compound, space group, theory, magnetic moment [μB per formula unit]
trigonal Ba2 Ni1 O6 Pt1, #164, r2SCAN+U, 0.00